Sr3Al2Sn2 in Immm / r2SCAN / phonon energy below which half of the resistivity at 77 K lies: 12 meV
α-Al2O3 in R-3c, Ga on Al's site next to a vacancy of Al / HSE06 (remark: Ga_Al–v_Al can rearrange into a lower defect; v_Al can rearrange into a lower defect) / binding energy (positive if they attract) (between neutral defects): 0.04 eV